* trigonal TiSi$_{3}$O$_{8}$ (space group P3m1): SevenNet-l3i5 (machine-learned potential) unit-cell volume (12 atoms) 228.2 Å³, volume per atom 19.01 Å³
* trigonal MoPt$_{3}$Se$_{5}$Te$_{3}$ (space group P3m1): r²SCAN+rVV10 unit cell volume (Z = 1) 277.5 Å³
* rhombohedral Al$_{5}$P$_{3}$As$_{2}$ (space group R3m): DFT-PBEsol cell volume (hexagonal axes) 642.6 Å³, number of formula units Z 3
* orthorhombic MgHgZn$_{2}$O$_{4}$ (space group Pmm2): DFT-r2SCAN cell volume V (8 atoms) 104.0 Å³
* α-ThSi2-type LaSi$_{2}$: BEEF-vdW unit cell volume 260.4 Å³, number of atoms in the cell 12
* hexagonal CrP$_{2}$ (space group P6$_{3}$/mmc): PET-OMat-S (machine-learned potential) unit cell volume (Z = 2) 86.77 Å³
* Ba2O (space group P4/nmm): DFT-r2SCAN cell volume V 250.4 Å³, number of formula units Z 2, volume per atom 41.73 Å³
* Li2SO4·H2O (space group P21): rVV10 volume of the conventional unit cell 204.8 Å³, number of atoms in the cell 20
* triclinic C$_{20}$H$_{15}$N$_{3}$O$_{2}$ (space group P$\bar{1}$): r²SCAN+rVV10 unit-cell volume (80 atoms) 772.8 Å³
* monoclinic Ga$_{2}$BiSbSe$_{4}$Te$_{2}$ (space group Cm): HSE06+D3(BJ) volume of the unit cell (20 atoms) 507.5 Å³
* monoclinic In$_{2}$F$_{3}$ (space group C2/m): AM05 cell volume (Z = 4) 378.8 Å³, volume per atom 18.94 Å³
* monoclinic Sn$_{8}$Ge$_{3}$Si$_{5}$ (space group Pm): DFT-PBEsol volume of the unit cell 435.1 Å³, number of formula units Z 1, volume per atom 27.20 Å³
* GaP: SevenNet-l3i5 (machine-learned potential) unit-cell volume (8 atoms) 166.8 Å³
* monoclinic Ag$_{4}$Fe$_{2}$Sn$_{2}$Se$_{7}$S (space group Pm): DFT-r2SCAN cell volume V 413.4 Å³, number of formula units Z 1
* rhombohedral MnRuRhGa (space group R3m): DFT-HSE06 conventional cell volume (hexagonal axes, 12 atoms) 163.4 Å³
* ScTi2InN (space group P4/mmm): optPBE-vdW unit cell volume 79.31 Å³, number of formula units Z 1
* orthorhombic CrMn$_{5}$GaGe (space group Amm2): DFT-PBEsol (remark: doubtful) unit cell volume (Z = 2) 185.1 Å³
* tetragonal CaCdO$_{2}$ (space group P4/mmm): DFT-r2SCAN volume of the unit cell 53.40 Å³, number of formula units Z 1
* cubic Cs$_{3}$Bi (space group Pm$\bar{3}$m): DFT-HSE06 volume of the unit cell 458.4 Å³, number of formula units Z 1
* orthorhombic Ba$_{2}$HoVTe$_{5}$ (space group Cmc2$_{1}$): DFT-PBE unit-cell volume 1298 Å³, number of atoms in the cell 36
* tetragonal LaAlGe (space group I4$_{1}$md): DFT-r2SCAN unit cell volume (Z = 4) 282.5 Å³
* cubic InAl$_{3}$Sb$_{4}$ (space group P$\bar{4}$3m): WC cell volume 247.2 Å³, number of atoms in the cell 8
* cubic Tl$_{2}$Ti$_{2}$O$_{7}$ (space group Fd$\bar{3}$m): DFT-HSE06 volume of the unit cell 1024 Å³, number of formula units Z 8
* hexagonal La$_{3}$Rh$_{2}$NiSn$_{3}$ (space group P$\bar{6}$2m): MACE-MPA-0 (machine-learned potential) unit-cell volume (9 atoms) 205.8 Å³